A (001) surface slab of RhPt₂Bi₄ (about 12 Å thick (on the ordered crystal's own axes)) was studied in HISS+SOC, where its density of states within about 0.2 eV of the Fermi energy equals 0.441 states/eV per atom.
monoclinic Gd₂Si₄CN₆ (space group P2₁/c, monoclinic) was studied in r²SCAN, where its energy above the hull (EAH) equals 0.0 meV atom⁻¹, its cohesive energy per atom equals 6.22 eV per atom and its crystal density equals 5.64 g/cm³.
Within r²SCAN, MnPt5Si (space group P4/mmm) is found to have a shortest Pt–Si distance of 2.45 Å and a shortest Mn–Pt distance of 2.76 Å.
Within r²SCAN+rVV10, rhombohedral Cs₅As₂Br₁₂ (space group R3̄m, rhombohedral) (at 300 K) (remark: metallic, and in good metals electrons carry most of the heat; the lattice part leaves out scattering by electrons, so may be too high) is found to have an intragrain lattice thermal conductivity along a for a grain size of 100 nm of 0.31 W m⁻¹ K⁻¹, a b-axis lattice thermal conductivity of a single 100 nm grain of 0.31 W m⁻¹ K⁻¹ and a lattice thermal conductivity along the c axis within a single 100 nm grain of 0.23 W m⁻¹ K⁻¹.
Within r²SCAN+rVV10, monoclinic K₂NaBP₂ (space group C2/m, monoclinic) is found to have a c_v at 298 K of 0.756 J/g·K.
Within r²SCAN, monoclinic CoNi₂ (space group C2/m, monoclinic) is found to have an avg. Bader vol. (Co) of 10.3 Å^3 and an avg. Bader vol. (Ni) of 10.7 Å^3.
Within r²SCAN+rVV10, AgAuTe4 (space group P2/c) is found to have an elastic constant C11 of 64.9 GPa, an elastic constant C12 of 27.8 GPa, an elastic constant C13 of 24.2 GPa, an elastic constant C22 of 44.5 GPa, an elastic constant C23 of 18.7 GPa and an elastic constant C33 of 87.9 GPa.
Within LDA, monoclinic Tl₂PdHgCl₆ (space group C2/m, monoclinic) is found to have a hole effective mass (harmonic mean over directions) of 1.187 m0, a Voigt–Reuss–Hill shear modulus of 9.41 GPa, a Young's modulus E in the Hill approximation of 26.13 GPa, a ν (Hill average) of 0.388 and an aggregate compressional wave velocity V_P of 2.854 km/s.
Within r²SCAN, monoclinic Zr₃PSe₃ (space group P2₁/m, monoclinic) is found to have an ε′(633 nm) of 4.7 and an optical dielectric constant (imaginary part, 633 nm) of 11.
monoclinic Ca₃Cu₂Si₄O₁₄ (space group C2/c, monoclinic) was studied in r²SCAN, where its electron band mass equals 13.00 m0.
orthorhombic CaIrPb₂ (space group Cmcm, orthorhombic) (-2% biaxial strain in the (001) plane) was studied in r²SCAN, where its maximum distance from Ir to its first-shell neighbors equals 3.171 Å and its lattice strain perpendicular to the (001) planes equals 2.811 %.
The In_Cd defect in orthorhombic ordered Mg₀.₂₅Cd₀.₇₅O (space group Pmmm, orthorhombic) (site 2t at 0.5 0.5 0.24, in the growth that favours it most) was studied in r²SCAN with HSE06 band edges (remark: further charges may be stable; Its formation energy is below zero at every Fermi level, so either the crystal takes up this defect in bulk, or a competing phase that would limit it isn't listed), where its energy of defect formation with the Fermi level at the gap centre equals -1.47 eV.